First-principles data

Q: What does DFT-r2SCAN give for SrLaCu2Si2 in P-3m1?
A: The volume is 22.1 Å³/atom.

Q: What does DFT-r2SCAN give for Li4BaB2N4 in P-1?
A: The energy above hull is 0.0 meV/atom, the cohesive energy is 4.68 eV/atom and the density is 3.20 g/cm³.

Task: estimate the r2SCAN+U+rVV10 result for Fr2VBr6 in I4/mmm.
Answer: other spins edge below the valence band top 0.01 eV and other spins edge above the conduction band bottom 0.95 eV

Task: estimate the DFT-r2SCAN result for the (114) surface of Ca3Cu4Si4 in Immm (ending in Si over Si and CaCu).
Answer: tensile surface stress averaged over directions 0.0 N/m

Task: estimate the PET-OMAD-S+D3(BJ) (machine-learned potential) result for Hg₂CdMgSe₄ in I4̄2m (uniaxial strain ∥ [100]: +0.8%).
Answer: energy relative to the unstrained cell 0.122 meV/atom and uniaxial stress, positive in tension 0.172 GPa

Task: estimate the r2SCAN shifted to the HSE06 gap + SOC result for BaAc2PtO5 in P4/mbm.
Answer: onset of direct absorption at 1 per μm 3.66 eV, calculated onset above band gap 0.20 eV, onset of direct absorption at 10 per μm 4.09 eV, direct absorption at 589 nm 0.00 per μm and efficiency of an ideal solar cell 0.5 μm thick by direct absorption 0.6 %

Q: What does DFT-HSE06 give for GeSiO4 in Fdd2?
A: The calculated smallest direct gap is 6.443 eV.

Q: What does r2SCAN+rVV10 give for Cd₂TeSe in R3m?
A: The mean on site force constant (Cd) is 82 N/m, the mean on site force constant (Te) is 114 N/m and the mean on site force constant (Se) is 103 N/m.